r2SCAN+U run on iron oxide (Fe3O4) (C2/m) finished: calculated density = 5.06 g/cm³, decomposition energy (negative if stable) = 66 meV atom⁻¹ [observed: Fe3O4 (inverse spinel, Fd-3m): density = 5.2 g/cm³]
r2SCAN+U run on cesium nickel iron fluoride (CsNiFeF6) (P-4m2) finished: calculated density = 4.27 g/cm³, decomposition energy (negative if stable) = 21 meV atom⁻¹
r2SCAN+D4 run on ZrPtSi (Pnma) finished: calculated density = 10.72 g/cm³, decomposition energy (negative if stable) = -120 meV atom⁻¹, total DOS at the Fermi energy = 0.09 per eV per atom
r2SCAN meta-GGA run on MgMn2Ni4Al (P4/mmm) finished: calculated density = 6.61 g/cm³, decomposition energy (negative if stable) = 12 meV atom⁻¹, total DOS at the Fermi energy = 0.51 per eV per atom
r2SCAN meta-GGA run on WIrSi (Pnma) finished: calculated density = 15.84 g/cm³, total DOS at the Fermi energy = 0.35 per eV per atom
DFT (PBE) run on Mg-In compound Mg3In (R-3m) finished: calculated density = 3.42 g/cm³, decomposition energy (negative if stable) = -16 meV atom⁻¹, E_coh per atom = 1.79 eV atom⁻¹, total DOS at the Fermi energy = 0.43 per eV per atom
r2SCAN+rVV10 run on copper zinc chloride (Cu2ZnCl4) (I-42m) finished: calculated density = 3.80 g/cm³, decomposition energy (negative if stable) = 29 meV atom⁻¹, E_coh per atom = 3.11 eV atom⁻¹
r2SCAN meta-GGA run on Rb2KTaSe4 (Cmc21) finished: calculated density = 4.15 g/cm³, E_coh per atom = 3.89 eV atom⁻¹
DFT (PBE) run on Y-Cu compound YCu2 (P6/mmm) finished: calculated density = 6.44 g/cm³, E_coh per atom = 4.01 eV atom⁻¹, total DOS at the Fermi energy = 0.55 per eV per atom
r2SCAN meta-GGA run on Cs-Mg-Cd compound CsMgCd (I-42m) finished: calculated density = 3.57 g/cm³, decomposition energy (negative if stable) = 130 meV atom⁻¹, E_coh per atom = 1.09 eV atom⁻¹, total DOS at the Fermi energy = 0.23 per eV per atom
DFT (PBE) run on zirconium tantalum carbide (ZrTa3C4) (P4/mmm) finished: calculated density = 12.21 g/cm³, decomposition energy (negative if stable) = 24 meV atom⁻¹, E_coh per atom = 8.42 eV atom⁻¹, total DOS at the Fermi energy = 0.32 per eV per atom
DFT (PBE) run on AlB2-type YB2 (P6/mmm) finished: calculated density = 5.06 g/cm³, decomposition energy (negative if stable) = -4 meV atom⁻¹, E_coh per atom = 6.14 eV atom⁻¹, total DOS at the Fermi energy = 0.32 per eV per atom [observed: density = 5.07 g/cm³ (AlB2 type, X-ray density)]
r2SCAN+rVV10 run on beryllium gallium bromide (BeGa2Br4) (P21) finished: calculated density = 4.02 g/cm³, decomposition energy (negative if stable) = 71 meV atom⁻¹, E_coh per atom = 3.04 eV atom⁻¹
r2SCAN meta-GGA run on lithium beryllium boride (Li3Be2B) (R-3m) finished: calculated density = 0.90 g/cm³, E_coh per atom = 3.01 eV atom⁻¹, total DOS at the Fermi energy = 0.30 per eV per atom
r2SCAN+rVV10 run on cesium mercury palladium chloride (Cs2HgPdCl6) (I4/mmm) finished: calculated density = 4.52 g/cm³, decomposition energy (negative if stable) = -17 meV atom⁻¹, E_coh per atom = 2.94 eV atom⁻¹
vdW-DF3-opt2 run on MgTeO3 (R-3) finished: calculated density = 4.55 g/cm³, decomposition energy (negative if stable) = 31 meV atom⁻¹
DFT (PBE) run on Ta5C3S4 (P3m1) finished: calculated density = 9.00 g/cm³, decomposition energy (negative if stable) = 50 meV atom⁻¹, E_coh per atom = 7.21 eV atom⁻¹, total DOS at the Fermi energy = 0.37 per eV per atom
r2SCAN meta-GGA run on Ba-Pb compound BaPb3 (P63/mmc) finished: calculated density = 9.13 g/cm³, E_coh per atom = 3.11 eV atom⁻¹, total DOS at the Fermi energy = 0.43 per eV per atom [observed: BaPb3 (Mg3In type, R-3m): density = 9.62 g/cm³ (single crystal, X-ray density, single-crystal X-ray diffraction)]
r2SCAN meta-GGA run on nickel platinum nitride (Ni3PtN) (Pm-3m) finished: calculated density = 11.92 g/cm³, decomposition energy (negative if stable) = 41 meV atom⁻¹, E_coh per atom = 4.92 eV atom⁻¹, total DOS at the Fermi energy = 1.09 per eV per atom
r2SCAN meta-GGA run on Zn3S2Cl2 (Pmmm) finished: calculated density = 3.38 g/cm³, decomposition energy (negative if stable) = 42 meV atom⁻¹, E_coh per atom = 2.96 eV atom⁻¹
r2SCAN+D4 run on IrTeCl (R3m) finished: calculated density = 8.10 g/cm³
r2SCAN+rVV10 run on TaO2I (Cmcm), no spin finished: calculated density = 6.79 g/cm³, E_coh per atom = 6.19 eV atom⁻¹
r2SCAN meta-GGA run on rhenium iron phosphide (ReFeP) (P-62m) finished: calculated density = 12.84 g/cm³, decomposition energy (negative if stable) = 58 meV atom⁻¹, E_coh per atom = 5.46 eV atom⁻¹, total DOS at the Fermi energy = 0.33 per eV per atom
r2SCAN meta-GGA run on Li-Tl compound Li2Tl (Cmcm) finished: calculated density = 6.38 g/cm³, decomposition energy (negative if stable) = -8 meV atom⁻¹, E_coh per atom = 2.02 eV atom⁻¹, total DOS at the Fermi energy = 0.27 per eV per atom
r2SCAN meta-GGA run on scheelite-type NaTcO4 (I41/a) finished: calculated density = 3.74 g/cm³, decomposition energy (negative if stable) = -143 meV atom⁻¹, E_coh per atom = 4.89 eV atom⁻¹
r2SCAN+rVV10 run on CaTe (P-6m2), no spin finished: calculated density = 4.26 g/cm³, E_coh per atom = 4.10 eV atom⁻¹ [observed: CaTe (B1, Fm-3m): density = 4.33 g/cm³; CaTe (Fm-3m): cohesive energy = 662 kJ/mol (heats of formation)]
r2SCAN+rVV10 run on magnesium niobium nitride (Mg2NbN3) (Cc) finished: calculated density = 4.86 g/cm³, E_coh per atom = 5.41 eV atom⁻¹
DFT (PBE) run on barium zinc arsenide (Ba2ZnAs2) (Ibam) finished: calculated density = 5.23 g/cm³, decomposition energy (negative if stable) = -62 meV atom⁻¹, E_coh per atom = 3.14 eV atom⁻¹
DFT (PBEsol) run on Ti-Ru-Ta compound TiRu3Ta2 (P-3m1) finished: calculated density = 13.11 g/cm³, mean NN distance = 2.673 angstrom, a = 4.398 angstrom, unit-cell edge length c = 5.391 angstrom, ⟨d_NN⟩ (Ta site, 8-fold coordination) = 2.696 angstrom
r2SCAN+rVV10 run on lithium indium tin telluride (LiInSnTe4) (I-4) finished: calculated density = 5.12 g/cm³, decomposition energy (negative if stable) = 30 meV atom⁻¹, E_coh per atom = 3.02 eV atom⁻¹
r2SCAN meta-GGA run on Fe2As (Amm2) finished: calculated density = 7.68 g/cm³, decomposition energy (negative if stable) = 126 meV atom⁻¹, E_coh per atom = 4.02 eV atom⁻¹, total DOS at the Fermi energy = 0.48 per eV per atom
r2SCAN meta-GGA run on gadolinium platinum aluminum germanide (Gd2PtAl6Ge4) (R-3m) finished: calculated density = 6.11 g/cm³, decomposition energy (negative if stable) = -3 meV atom⁻¹, E_coh per atom = 4.55 eV atom⁻¹, total DOS at the Fermi energy = 0.21 per eV per atom